Calculated properties

Task: estimate the r2SCAN+rVV10 result for 1T'''-molybdenum(IV) sulfide.
Answer: net moment m per formula unit 0.00 μB

Task: estimate the r2SCAN+rVV10 result for orthorhombic Tl2BiTe3 (No. 71).
Answer: net moment m per formula unit 0.00 μB